formula	space group	system	method	remark	result
La₂Cu₃ZnSn₄	P4̄m2, no. 115	biaxially strained by +1.5% in the (001) plane	DFT-r2SCAN	-	electronic DOS in a window of about ±0.2 eV centered on the Fermi energy 0.266 states/eV per atom; strain energy 3.311 meV atom⁻¹; average in-plane stress (σ_xx + σ_yy)/2 (tensile > 0) 1.695 GPa
ZrTi₂PtSi₄	Pm, no. 6	-	DFT-PBEsol	-	electronic DOS in a window of about ±0.2 eV centered on the Fermi energy 0.580 states/eV per atom
Heusler Co2FeGe	Fm-3m	(110) surface, slab: large	DFT-r2SCAN	-	r²SCAN ΔE_ads(F) -0.825 eV
LaAlO3	-	Al migration by the vacancy mechanism, rhombohedral, charge -3	RPA+ on r2SCAN's orbitals	In 80 sites r2SCAN's value is 7.30 eV, so it may not be converged with the cell's size; not checked against measurements	migration energy for a nearest-neighbour jump of 3.79 Å 8.12 eV